First-principles data

r2SCAN predicts that Mg4GeSi (R-3m, rhombohedral) has a nearest-neighbour Mg–Si distance of 2.74 angstrom and a nearest-neighbour Mg–Ge distance of 2.75 angstrom. r2SCAN gives FeCo2B (Pnma, orthorhombic) a nearest-neighbour Co–B distance of 2.03 angstrom and a nearest-neighbour Fe–B distance of 2.14 angstrom. r²SCAN+rVV10 predicts that C14H10BrN3O3 (P1, triclinic) has a nearest-neighbour C–Br distance of 1.89 angstrom. r2SCAN gives Ag2PaF8 (Fmm2, orthorhombic) a nearest-neighbour Pa–F distance of 2.12 angstrom and a nearest-neighbour Ag–F distance of 2.15 angstrom. r2SCAN gives NiRh2S2 (Ibam) a nearest-neighbour Rh–S distance of 2.25 angstrom and a nearest-neighbour Ni–S distance of 2.27 angstrom. r2SCAN predicts that Ca2Y3Si3O13 (P63/m, hexagonal) has a nearest-neighbour Si–O distance of 1.61 angstrom, a nearest-neighbour Y–O distance of 2.25 angstrom and a nearest-neighbour Ca–O distance of 2.38 angstrom. r²SCAN+rVV10 predicts that CsCdRuCl6 (C2) has a nearest-neighbour Ru–Cl distance of 2.36 angstrom, a nearest-neighbour Cd–Cl distance of 2.61 angstrom and a nearest-neighbour Cs–Cl distance of 3.37 angstrom. r²SCAN+rVV10 gives Ba4Se (Pm-3m, cubic) a nearest-neighbour Ba–Se distance of 3.26 angstrom and a nearest-neighbour Ba–Ba distance of 4.61 angstrom.